First-principles data

Ho6SbO12 (R-3) was studied in Meep, on r2SCAN, where its wire-grid extinction ratio at 193 nm equals 9.0 dB and its wire-grid transmittance at 193 nm equals 55 %.
Within r2SCAN, cubic RhRuMgGe (F-43m) is found to have a mean Bader basin volume (Mg) of 4.7 Å³, a mean Bader basin volume (Ru) of 18.4 Å³, a mean Bader basin volume (Rh) of 18.3 Å³ and a mean Bader basin volume (Ge) of 13.6 Å³.
a film of TiAl3(001) [I4/mmm] on ZnS(100) [F-43m], lattice match 2 was studied in r2SCAN+rVV10 (remark: this method failed a lab check: work of separation), where its work of separation equals 1.90 J/m².
monoclinic Al2Ag2Mg (C2/m) was studied in r2SCAN+SOC, where its formation energy equals -0.08 eV per atom.
YMn4Ga8 (I4/mmm) was studied in r2SCAN, where its electrons per atom (filled shells, Ga 4p) equals 2.3 and its band centre from the Fermi level (filled shells, Ga 4p) equals -3.95 eV.
Within HSE06, Si2BP (Pna21) is found to have a formation energy of -0.19 eV per atom.
Within HSE06, CaNiC (P42/mmc) is found to have a lowest optical phonon at the zone centre (negative if imaginary) of 101.1 cm⁻¹.
HP-Bi2O3 was studied in r2SCAN+rVV10, where its frequency of ²⁰⁹Bi's highest NQR line equals 106.5 MHz.
Within HSE06 with spin–orbit coupling, electrons in the conduction band of kyanite (Al2SiO5) is found to have a highest power factor over relaxation time (300 K) of 2.7 ×10¹⁰ W/(m K² s), a highest power factor over relaxation time (600 K) of 7.4 ×10¹⁰ W/(m K² s) and a highest power factor over relaxation time (900 K) of 13 ×10¹⁰ W/(m K² s).
tetragonal RhNb2Ti (P4mm) was studied in r2SCAN, where its field gradient Vzz (Ti) equals 0.46 ×10²¹ V/m², its field gradient's asymmetry (Ti) equals 0.00, its quadrupole coupling size (Ti) equals 2.73 MHz, its highest NQR line (Ti) equals 0.586 MHz, its field gradient Vzz (Rh) equals -9.32 ×10²¹ V/m² and its field gradient's asymmetry (Rh) equals 0.00.
tetragonal CuZrGeAs (P4/nmm) was studied in r2SCAN, where its mean on site force constant (Zr) equals 169 N/m, its mean on site force constant (Cu) equals 74 N/m, its mean on site force constant (Ge) equals 137 N/m and its mean on site force constant (As) equals 156 N/m.
C17H22N2O2 (P1) was studied in r2SCAN+rVV10 shifted to the HSE06 gap, where its onset of direct absorption at 1 per μm equals 5.06 eV, its calculated onset above band gap equals 0.62 eV, its onset of direct absorption at 10 per μm equals 5.23 eV, its direct absorption at 589 nm equals 0.00 per μm and its efficiency of an ideal solar cell 0.5 μm thick by direct absorption equals 0.0 %.
Within r2SCAN+rVV10, tetragonal BiIn2Li2Sb (P4/nmm) is found to have a formation energy of -0.24 eV per atom.
Within HSE06, SmCoH6 (R-3m) (remark: 4f levels left out) is found to have a calculated least direct gap of 3.57 eV.
monoclinic ScCoCa2O6 (P21/c) was studied in r2SCAN+U, where its hole mass (at 5° from the normal to the ab plane) equals 5.8 m_e, its hole mass (at 5° from a) equals 10 m_e and its hole mass (along b) equals 12 m_e.
Within PBEsol, Ta2VNi (P4/mmm) is found to have a lowest optical phonon at the zone centre (negative if imaginary) of 102.0 cm⁻¹.
C9H11AlO2Se (P-1) was studied in r2SCAN+rVV10, where its electron mass (at 9° from [1−10]) equals 2.1 m_e, its electron mass (at 3° from [110]) equals 2.3 m_e and its electron mass (at 3° from the normal to the ab plane) equals 18 m_e.
Within HSE06, tetragonal SrLi2GeTe4 (I-42m) is found to have a calculated band gap of 0.81 eV.
Within r2SCAN+rVV10, glassy Ge26As28Te18Se28 (remark: a learned potential made the glass) is found to have an electronic dielectric constant of 11.6 and a static dielectric constant of 15.8.
CsCl-type PdLu was studied in r2SCAN, where its unscreened plasma energy of free electrons equals 7.13 eV, its lowest plasmon equals 11.20 eV, its plasmonic quality −ε1/ε2 at 633 nm equals 1.8, its sunlight absorbed by an opaque piece equals 32 %, its daylight through a 10 nm film equals 61 % and its mean interband ε2 from 800 to 2500 nm equals 7.0.
tetragonal CuCo5MoTa (P4/mmm) was studied in PBEsol+DMFT, where its largest lasting moment of a d shell in the paramagnet equals 0.253 μB, its largest instantaneous moment of a d shell equals 1.764 μB and its mass enhancement of the quasiparticles equals 1.486.
Within PBEsol+D3(BJ)-ATM, trigonal Ti2C (P-3m1) is found to have a density of states within about 0.4 eV of the Fermi level of 0.823 states/eV per atom.
Within r2SCAN, BaGa2Si2O8 (C2/c) is found to have a bulk over shear modulus of 2.53, a longitudinal sound speed of 5.64 km/s, a transverse sound speed of 2.87 km/s, a mean sound speed of 3.22 km/s, a Debye temperature of 390 K and a minimum lattice thermal conductivity of 1.1 W/(m K).
SnTa3Te6 (P63/mcm) was studied in r2SCAN+rVV10, where its field gradient Vzz (Sn) equals 3.64 ×10²¹ V/m², its field gradient's asymmetry (Sn) equals 0.00, its field gradient Vzz (Te) equals 9.36 ×10²¹ V/m² and its field gradient's asymmetry (Te) equals 0.65.